| compound | symmetry | system | theory | remark | result |
|---|---|---|---|---|---|
| V3Ta2MoC6 | P4mm | - | PBEsol+DMFT | - | γ 15.31 mJ/(mol K²) |
| Hf4NiZn | Cmmm | on the lattice of Hf4PdZn | PBEsol+DMFT | - | γ 6.984 mJ/(mol K²) |
| Co7Al | Fm-3m | +1.5% uniaxial strain along [001], other dimensions held | PBEsol+DMFT | - | γ 88.16 mJ/(mol K²) |
| Sc3CoPd2Ag3Zn3 | Imm2 | - | PBEsol+DMFT | - | γ 27.08 mJ/(mol K²) |
| ScTi3Co2 | Pmc21 | - | r2SCAN | - | convex hull distance ΔE_hull 140 meV/atom; cohesive energy (E_coh) 4.72 eV per atom; N(EF) 1.02 per eV per atom; bare Sommerfeld coefficient 14.40 mJ/(mol K²); density ρ 5.39 g/cm³ |
| amorphous Si42Al31B16Mg11 oxide | - | - | r2SCAN+rVV10 | a learned potential made the glass | vibrational entropy S_vib at 300 K 1.68 k_B per atom; zero-point energy per atom 102 meV/atom |
| ordered MgSe0.2S0.8 | R3m | - | first-order quasi-harmonic phonons in HSE06+D3 (with r2SCAN's k-mesh correction) | - | HSE06 direction-averaged linear CTE at 300 K 13.8 ×10⁻⁶ K⁻¹; mean linear thermal expansion coefficient from 300 to 1000 K calculated with HSE06 14.9 ×10⁻⁶ K⁻¹; mode-averaged Gruneisen parameter ⟨γ⟩ from HSE06 at T = 300 K 1.61; (∂P/∂T)_V at 300 K (HSE06) 3.42 MPa/K; HSE06-calculated bulk modulus in the Reuss approximation at T = 300 K 80.4 GPa; isobaric molar heat capacity at 300 K using the HSE06 hybrid functional 45.4 J/(mol K) |
| Rh3Se4 | C2/m | - | r2SCAN | - | convex hull distance ΔE_hull 38 meV/atom; cohesive energy (E_coh) 4.23 eV per atom; N(EF) 0.36 per eV per atom; bare Sommerfeld coefficient 5.88 mJ/(mol K²); density ρ 7.96 g/cm³ |